Simulation summary

compound  space group  theory  result
Mg2InPN4  Pmn2_1  a calculation of effective masses (r2SCAN on HSE06's structure, without spin-orbit coupling)  energy separation between the CBM and the opposite-spin conduction band edge 0.00 eV; vertical energy gap from the conduction band edge to the next band up 1.52 eV; minimum splitting between the top two valence bands near the VBM 0.41 eV; smallest principal effective mass of holes 0.84 m_e; highest hole effective mass in any crystal direction 8.17 m_e; energy separation between the VBM and the opposite-spin valence band edge 0.00 eV
ZnThN2  P3m1  a calculation of effective masses (r2SCAN on HSE06's structure, without spin-orbit coupling)  energy separation between the CBM and the opposite-spin conduction band edge 0.00 eV; vertical energy gap from the conduction band edge to the next band up 2.17 eV; minimum splitting between the top two valence bands near the VBM 0.36 eV; smallest principal effective mass of holes 0.68 m_e; highest hole effective mass in any crystal direction 0.92 m_e; energy separation between the VBM and the opposite-spin valence band edge 0.00 eV
InAl3N4  Cm  a calculation of effective masses (r2SCAN on HSE06's structure, without spin-orbit coupling)  energy separation between the CBM and the opposite-spin conduction band edge 0.00 eV; vertical energy gap from the conduction band edge to the next band up 2.18 eV; minimum splitting between the top two valence bands near the VBM 0.14 eV; smallest principal effective mass of holes 0.62 m_e; highest hole effective mass in any crystal direction 40.51 m_e; energy separation between the VBM and the opposite-spin valence band edge 0.00 eV
grossite (calcium dialuminate)  -  a calculation of effective masses (r2SCAN on HSE06's structure, without spin-orbit coupling)  energy separation between the CBM and the opposite-spin conduction band edge 0.00 eV; vertical energy gap from the conduction band edge to the next band up 2.48 eV; minimum splitting between the top two valence bands near the VBM 0.47 eV; smallest principal effective mass of holes 0.72 m_e; energy separation between the VBM and the opposite-spin valence band edge 0.00 eV; VB1–VB2 splitting at the VBM 0.54 eV